Computed values

orthorhombic BaZnBr$_{4}$ [Pnna] (temperature: 300) was studied in Boltzmann equation in PET-MAD, on a structure that the potential relaxed and DFT didn't, where its off-diagonal share of the lattice thermal conductivity at 300 K in an MLIP-based BTE calculation equals 34.85 %, its Γ$_{4ph}$/Γ$_{total}$ of heat-carrying modes (300 K, BTE, ML potential) equals 19.9 %, its phonon mean free path at which the normalized cumulative κ$_{L}$ reaches 0.5 (BTE with an MLFF, T = 300 K) equals 5.7 nm, its κ$_{L}$ along a at 300 K (MLIP, BTE) equals 0.52 W/(m·K), its b-axis lattice thermal conductivity at 300 K (machine-learned interatomic potential, phonon BTE) equals 0.48 W/(m·K) and its c-axis lattice thermal conductivity at 300 K from the Boltzmann transport equation with a machine-learned potential equals 0.34 W/(m·K).

cubic ordered Mg$_{2}$Ge$_{0.5}$Si$_{0.5}$O$_{4}$ [F$\bar{4}$3m] (temperature: 300) was studied in Boltzmann equation in PET-MAD, on a structure that the potential relaxed and DFT didn't, where its off-diagonal share of the lattice thermal conductivity at 300 K in an MLIP-based BTE calculation equals 2.74 %, its Γ$_{4ph}$/Γ$_{total}$ of heat-carrying modes (300 K, BTE, ML potential) equals 2.6 %, its phonon mean free path at which the normalized cumulative κ$_{L}$ reaches 0.5 (BTE with an MLFF, T = 300 K) equals 70.5 nm, its κ$_{L}$ along a at 300 K (MLIP, BTE) equals 22.07 W/(m·K), its b-axis lattice thermal conductivity at 300 K (machine-learned interatomic potential, phonon BTE) equals 22.07 W/(m·K) and its c-axis lattice thermal conductivity at 300 K from the Boltzmann transport equation with a machine-learned potential equals 22.07 W/(m·K).